[r2SCAN+rVV10] Ge2ClF3 (P213): magnetic moment = 0.00 μB/formula unit
[DFT (r2SCAN)] Cu3Mo3AsS3 (#148): magnetic moment = 0.00 μB/formula unit
[r2SCANh] BaCuTe2 (#129): magnetic moment = 0.00 μB/formula unit
[r2SCAN+rVV10] Ba4Zn4N (#139): magnetic moment = 0.00 μB/formula unit
[DFT (LDA)] Cu2Co2PtNi (#123) (remark: another spin order may be lower): magnetic moment = 3.90 μB/formula unit
[DFT (r2SCAN)] AgCuCdGeSe4 (#82): magnetic moment = 0.00 μB/formula unit
[DFT (r2SCAN)] YAl3N4 (#186): magnetic moment = 0.00 μB/formula unit
[DFT (r2SCAN)] W2Re2Al11 (P-1): magnetic moment = 0.00 μB/formula unit